MoRu4Co intermetallic (P-6m2, hexagonal); r2SCAN; unit cell volume 80.89 Å³; number of formula units Z 1
Al4PN2Sb (P3m1); SevenNet-0 (machine-learned potential); cell volume (8 atoms) 127.1 Å³
chalcopyrite AgGaSe2 (I-42d); MS1; volume of the unit cell 400.7 Å³; number of formula units Z 4
LiCu2Ge (Fm-3m); MS2; conventional cell volume (Z = 4) 196.2 Å³
La2GaN3 (lanthanum gallium nitride) (C2/c, monoclinic); r2SCAN; cell volume 747.8 Å³; number of formula units Z 8
Na2SnH5F (I4mm, tetragonal); PBEsol; unit-cell volume 220.8 Å³; number of atoms in the cell 18
SrZn2As2 (strontium zinc arsenide) (P-3m1, trigonal); SevenNet-0 (machine-learned potential); unit cell volume 115.8 Å³; number of atoms in the cell 5; volume per atom 23.16 Å³
Sr2HfSnO6 (strontium hafnium tin oxide) (I4/m, tetragonal); LDA; conventional cell volume (Z = 2) 260.7 Å³